First-principles data

niobium phosphide (NbP) (#194), NiAs-type starting geometry; revPBE (remark: doubtful: it includes the strain energy of another functional's geometry); energy relative to the I41md structure 55.01 meV/atom